Simulation summary

- orthorhombic Co3Cu2Fe3 [Cmmm]: GGA-PBEsol magnetic moment 1.57 μB per atom
- ScMoO3 [R-3]: r2SCAN+U largest atomic moment 1.73 μB, magnetisation 0.00 T, lead of parallel spins over the best other order -169 meV per magnetic atom
- alpha-TiNI [Pmmn], Te on I's site: HSE06 hybrid DFT (remark: further charges may be stable) transition level above valence band (+3/+2) 0.08 eV, transition level below conduction band (+3/+2) 0.47 eV, transition level above valence band (+2/+1) 0.18 eV, transition level below conduction band (+2/+1) 0.36 eV, transition level above valence band (+1/-1) 0.47 eV, transition level below conduction band (+1/-1) 0.07 eV
- MgCd2Zn2S5 [Imm2], +1% biaxial strain in the (001) plane: HSEsol volume 22.1 Å³ per atom